DFT results

Hf5Si3C [P6_3/mcm] was studied in PBEsol, quasi-harmonic to first order, at constant pressure, with the electrons' part, if any, where its C_p at 300 K (PBEsol) equals 203.4 J/(mol K).

Within PBEsol, quasi-harmonic to first order, at constant pressure, with the electrons' part, if any, AlTiSi [Cmcm] is found to have a C_p at 300 K (PBEsol) of 67.2 J/(mol K).

Within PBEsol, quasi-harmonic to first order, at constant pressure, with the electrons' part, if any, Cd4Pd2Ba [P4_2/mnm] is found to have a C_p at 300 K (PBEsol) of 177.1 J/(mol K).

La3Li2I5 [P-3m1] was studied in PBEsol, quasi-harmonic to first order, at constant pressure, where its C_p at 300 K (PBEsol) equals 255 J/(mol K).